{"formula": "SrPt2Sb2", "sg": "I4/mmm", "xc": "r²SCAN", "plasma frequency [eV]": 4.91, "RMS Fermi velocity [×10⁵ m/s]": 7.82, "ρ0 × λ [×10⁻¹⁶ Ω m²]": 16.3, "ωp,min [eV]": 4.82, "maximum plasma energy ħω_p [eV]": 5.07, "product of bulk resistivity and mean free path (ρ0λ) along the optimal axis [×10⁻¹⁶ Ω m²]": 15.6}